Simulation summary

Calculations on intermetallic MoRh2Pt4 (C2/m) with DFT (r2SCAN) yield a shortest Rh–Rh bond length of 2.66 Å, a closest Rh–Pt contact distance of 2.67 Å, a closest Mo–Rh contact distance of 2.71 Å and a shortest Pt–Pt bond length of 2.72 Å.
Calculations on intermetallic Sc2CuGa9 (P4/mmm) with DFT (r2SCAN) yield a closest Cu–Ga contact distance of 2.72 Å, a shortest Ga–Ga bond length of 2.72 Å and a closest Sc–Ga contact distance of 2.87 Å.
With DFT (r2SCAN), we obtain for potassium strontium plutonium oxide (K3SrPu2O9) (Cm) a closest Pu–O contact distance of 1.91 Å, a closest Sr–O contact distance of 2.38 Å and a closest K–O contact distance of 2.81 Å.
With r2SCAN+rVV10, we obtain for KTl2USe4 (P2/m) a closest U–Se contact distance of 2.67 Å, a closest Tl–Se contact distance of 3.15 Å and a closest K–Se contact distance of 3.17 Å.
Calculations on strontium iridium tin nitride (Sr2IrSnN) (P4/mmm) with DFT (r2SCAN) yield a closest Ir–N contact distance of 1.87 Å, a closest Sr–N contact distance of 2.83 Å and a closest Sr–Sn contact distance of 3.39 Å.
Calculations on cesium gallium plutonium bromide (Cs3GaPu2Br9) (P-3m1) with r2SCAN+rVV10 yield a closest Pu–Br contact distance of 2.86 Å, a closest Ga–Br contact distance of 2.95 Å and a closest Cs–Br contact distance of 4.03 Å.
With DFT (r2SCAN), we obtain for intermetallic Hf2CuZn3 (Fmmm) a closest Cu–Zn contact distance of 2.44 Å and a closest Hf–Zn contact distance of 2.88 Å.
Calculations on intermetallic ScPd6Cu5 (Cmmm) with DFT (r2SCAN) yield a closest Pd–Cu contact distance of 2.56 Å and a closest Sc–Pd contact distance of 2.65 Å.
With DFT (r2SCAN), we obtain for platinum scandium tantalum oxide (PtScTaO6) (P42nm) a closest Ta–O contact distance of 1.95 Å, a closest Pt–O contact distance of 2.00 Å and a closest Sc–O contact distance of 2.06 Å.
With DFT (r2SCAN), we obtain for intermetallic MgNi9In2 (R-3m) a shortest Ni–Ni bond length of 2.37 Å, a closest Ni–In contact distance of 2.73 Å and a closest Mg–Ni contact distance of 2.76 Å.
With r2SCAN+rVV10, we obtain for Ba4Tb2Cd3S10 (Cmc21) a closest Cd–S contact distance of 2.43 Å, a closest Tb–S contact distance of 2.75 Å and a closest Ba–S contact distance of 3.08 Å.
With r2SCAN+rVV10, we obtain for cerium bismuth nitride (Ce2BiN) (P4/nmm) a closest Ce–N contact distance of 2.24 Å and a closest Ce–Bi contact distance of 3.34 Å.